Task: estimate the AFQMC on cohesion (with the RPA's size correction) result for BaAl2O(BO3)2 (R32, rhombohedral).
Answer: AFQMC cohesive energy 6.45 eV per atom and correlation share of E_coh 26 %

Task: estimate the AFQMC on cohesion (with the RPA's size correction) result for Be11SiB2C4 (P-4m2, tetragonal).
Answer: AFQMC cohesive energy 4.86 eV per atom and correlation share of E_coh 27 %